NiO₁₆Ti₇ in P-1 | DFT-r2SCAN | magnetic moment: 0.00 μB/formula unit
InLu₇Nb₈O₃₁ in P1 | DFT-r2SCAN | magnetic moment: 0.00 μB/formula unit